DFT results

| compound | symmetry | method | birefringence | refractive index |
|---|---|---|---|---|
| NaRb2SbSeS3 | Cm | r2SCAN, of the electrons alone, at long wavelengths | 0.080 | 1.994 |
| TiGe7O16 | Immm | HSE06, of the electrons alone, at long wavelengths | 0.114 | 2.026 |